DFT results

- monoclinic C$_{12}$H$_8$Ag$_2$FeN$_8$ [C2/c, monoclinic]: r²SCAN+rVV10 shifted to the HSE06 gap RI (long-wavelength limit) 1.92, ε$_{inf}$ 3.70, real refractive index (589 nm) 2.00, long-wavelength birefringence 0.143, birefringence at a wavelength of 589 nm 0.156, Abbe's number 13
- triclinic ordered Al$_{0.25}$In$_{0.25}$Ga$_{0.5}$P$_{0.25}$Sb$_{0.75}$ [P1, triclinic], P1 ordered phase, 83% dissimilar pairs: WC (remark: doubtful: it includes the strain energy of another functional's geometry) energy difference ΔE with respect to the Pm ordered configuration -3.920 meV per atom